Task: estimate the DFT-PBEsol result for MgGa2SnN4 [#121] (remark: without LO-TO splitting).
Answer: highest phonon wavenumber at q = 0 (without LO–TO splitting) 646 cm-1

Q: What does DFT-r2SCAN give for V2Mo2Al [#12]?
A: The mean atomic volume is 15 A^3/atom.

Task: estimate the r2SCAN+U result for YMn2O6 [#162].
Answer: dNN(Mn–O) 1.88 Å and dNN(Y–O) 2.28 Å

Task: estimate the r2SCAN+rVV10 result for LaZn5(10-10) on CdF2(111).
Answer: minimum distance across the interface d_min 2.13 Å and interfacial dipole -1.59 eV

Task: estimate the r2SCAN+rVV10 result for Ta(110) on MgTe2O5(010).
Answer: minimum distance across the interface d_min 1.99 Å and interfacial dipole -0.294 eV

Q: What does DFT-r2SCAN give for NdRuSi2 [#11]?
A: The N(EF) is 0.39 per eV per atom.

Q: What does r2SCAN shifted to the HSE06 gap give for SrNb2O3(PO4)2 [R-3m]?
A: The static refractive index n(0) is 1.91, the ion-clamped dielectric constant is 3.65, the 589 nm refractive index is 1.97, the zero-frequency electronic birefringence Δn(0) is 0.024, the birefringence at a wavelength of 589 nm is 0.046 and the Vd is 19.

Q: What does r2SCAN+U give for Li2MnGe3O8 [#166]?
A: The magnetic moment per atom is 0.0 Bohr magnetons per atom.

Q: What does r2SCAN+rVV10 give for NbP2S6 [#1]?
A: The stiffness coefficient c45 is -0.4 GPa, the stiffness coefficient c46 is -3.0 GPa and the stiffness coefficient c56 is -0.3 GPa.

Q: What does r2SCAN + spin-orbit coupling give for holes in Ba3In2(PO4)4 [P21/c] (remark: The holes are so heavy that they may hop rather than move in bands, which the calculation assumes)?
A: The Seebeck coefficient at 900 K and a carrier concentration of 1e+18 cm⁻³ is 819 μV K⁻¹, the Seebeck coefficient at 900 K and a carrier concentration of 1e+19 cm⁻³ is 621 μV K⁻¹, the Seebeck coefficient at 900 K and a carrier concentration of 1e+20 cm⁻³ is 423 μV K⁻¹ and the Seebeck coefficient at 900 K and a carrier concentration of 1e+21 cm⁻³ is 225 μV K⁻¹.

Q: What does DFT-r2SCAN give for the (110) surface of quadruple perovskite YCu3Mn4O12 (terminated by 2 O, with O beneath)?
A: The vacuum work function is 5.9 eV.

Q: What does DFT-r2SCAN give for Y5Zn [#12]?
A: The logarithmic volume derivative of the magnetic moment is 1.90 and the K is 42.6 GPa.

Q: What does DFT-r2SCAN give for La2TiN3 [#63]?
A: The modulus of elasticity in shear is 50 GPa and the Young's modulus is 134 GPa.

Task: estimate the DFT-r2SCAN result for Na3Be2F8 [#166].
Answer: saturation magnetic polarisation Js 0.082 T and electron spin polarisation at εF -100 %

Task: estimate the DFT-r2SCAN result for Ti5FeSb2 [#140].
Answer: magnetic moment per atom 0.3 Bohr magnetons per atom

Q: What does DFT-r2SCAN give for Ti3TaSn2C2 [#156]?
A: The volume-specific absorption cross-section σ_abs/V of a small sphere in H₂O (400–700 nm) is 13 μm²/μm³ and the volume-specific absorption cross-section σ_abs/V of a small sphere in H₂O (700–1350 nm) is 6.6 μm²/μm³.

Task: estimate the Boltzmann equation in the hybrid HSE06 result for MnV2O5 [#63] (temperature: 300).
Answer: mean relative phonon linewidth at 300 K (HSE06) 2.5 % and relative coherence contribution to the lattice thermal conductivity at 300 K (BTE, HSE06) 7.17 %

Task: estimate the DFT-r2SCAN result for Sr2Ca2MnFeNb2O11F [#9].
Answer: ρ_calc 4.95 g/cm³ and cohesive energy of the solid 5.98 eV atom⁻¹

Q: What does r2SCAN+rVV10 give for amorphous (Zr0.56Hf0.44)O2 (remark: a learned potential made the glass)?
A: The density d is 7.28 g/cm³.

Q: What does r2SCAN+U give for Li2GaMoF8 [#65]?
A: The mean atomic volume is 11 A^3/atom.

Q: What does DFT-r2SCAN give for MgNi7Sb2 [I4/mmm]?
A: The dNN(Mg–Ni) is 2.54 Å, the nearest-neighbour Ni–Ni distance is 2.54 Å and the dNN(Ni–Sb) is 2.54 Å.

Q: What does DFT-PBEsol give for the (100) surface of SrPd4Bi2 [#136] (12.3 Å thick film)?
A: The vacuum work function is 3.4 eV.

Q: What does r2SCAN+rVV10 give for Sn3Te2Se [#71]?
A: The EF-referenced center of mass of the occupied Te 5p partial DOS is -3.35 eV, the 4p orbital population per Se atom (occupied states) is 4.5 and the EF-referenced center of mass of the occupied Se 4p partial DOS is -3.57 eV.

Task: estimate the DFT-r2SCAN result for MgZrPd2Cu2Al2 [P-4m2].
Answer: color coordinate L* 75, CIELAB red-green coordinate a* 5, CIELAB b* 7 and chroma (C*ab) 8

Task: estimate the r2SCAN+rVV10 result for Hf5Al3N(10-11) on Al(100), lattice match 4.
Answer: interface separation energy 2.93 J m-2, minimum distance across the interface d_min 1.92 Å and ΔΦ (Hf5Al3N relative to Al) -0.418 eV

Task: estimate the r2SCAN+rVV10 result for CeCmPo6 [Amm2].
Answer: strain ε of the layer when freed from the bulk 0.0 %, bulk interlayer spacing 13.33 Å and closest interlayer contact distance 4.46 Å

Q: What does HSE06 + spin-orbit coupling give for electrons as charge carriers in Ba2TiSe3S [#71]?
A: The (PF/τ)_max (300 K) is 6.9 ×10¹⁰ W/(m K² s), the (PF/τ)_max (600 K) is 12 ×10¹⁰ W/(m K² s) and the (PF/τ)_max (900 K) is 16 ×10¹⁰ W/(m K² s).

Q: What does r2SCAN+rVV10 give for joegoldsteinite (MnCr2S4)?
A: The theoretical energy band gap is 1.4 eV.

Task: estimate the DFT-r2SCAN result for La4Rh3Ge [Pmm2].
Answer: average volume of lanthanum atoms by Bader partitioning 23.1 Å^3, average volume of rhodium atoms by Bader partitioning 25.9 Å^3 and average volume of germanium atoms by Bader partitioning 26.2 Å^3

Q: What does DFT-PBEsol give for BaCa3Ag4Sn4 [C2]?
A: The formation energy per atom is -0.5 eV atom⁻¹.

Q: What does DFT-r2SCAN give for YZr2Si2 [#127]?
A: The nearest-neighbour Si–Si distance is 2.47 Å, the dNN(Zr–Si) is 2.85 Å and the dNN(Y–Si) is 2.93 Å.

Q: What does r2SCAN+rVV10 give for Au2Br3Cl [#2]?
A: The average volume of gold atoms by Bader partitioning is 22.8 Å^3, the average volume of bromine atoms by Bader partitioning is 29.7 Å^3 and the average volume of chlorine atoms by Bader partitioning is 29.4 Å^3.